Calculated properties

At the MACE-MPA-0 (machine-learned potential) level, niobium tungsten carbide (NbWC) (space group P4/nmm, no. 129) shows a conventional cell volume of 79.70 Å³ and a number of atoms in the cell of 6.

According to r2SCAN, orthorhombic lead hafnate (space group Pbam, no. 55) has a conventional cell volume of 564.0 Å³ and a number of atoms in the cell of 40.

At the PET-OMAD-S (machine-learned potential) level, Na<sub>4</sub>IBr<sub>3</sub> (space group Pm-3m, no. 221) shows a conventional cell volume of 223.8 Å³ and a number of formula units Z of 1.

According to r2SCAN, α-Na<sub>2</sub>MgPb has a conventional cell volume of 227.7 Å³, a number of atoms in the cell of 8 and a volume per atom of 28.46 Å³.

According to HISS, rock-salt indium(III) nitride (space group Fm-3m, no. 225) has a conventional cell volume (Z = 4) of 97.61 Å³.

According to PBEsol, Nowotny–Juza lithium zinc phosphide has a conventional cell volume of 181.5 Å³ and a number of formula units Z of 4.

According to r2SCAN, Hf<sub>4</sub>CN<sub>3</sub> (space group I4/mmm, no. 139) has a conventional cell volume of 189.1 Å³ and a number of formula units Z of 2.

According to r2SCAN+rVV10, CuMg<sub>12</sub>Zn<sub>2</sub>MoTe<sub>16</sub> (space group I-42m, no. 121) has a conventional cell volume (64 atoms) of 2054 Å³.

According to PET-OMAD-S (machine-learned potential), PtPd<sub>2</sub>Al intermetallic (space group I4/mcm, no. 140) has a conventional cell volume of 229.0 Å³ and a number of atoms in the cell of 16.

According to MACE-MPA-0 (machine-learned potential), B27 iron monoboride has a conventional cell volume (Z = 4) of 62.46 Å³.

At the r2SCAN+rVV10 level, Pb(BF4)Br (space group C2/m) shows a conventional cell volume of 509.9 Å³ and a number of formula units Z of 4.

At the PBE level, titanium manganese cadmium germanide (Ti<sub>2</sub>Mn<sub>2</sub>CdGe<sub>7</sub>) (space group I-4m2, no. 119) shows a conventional cell volume (24 atoms) of 397.9 Å³.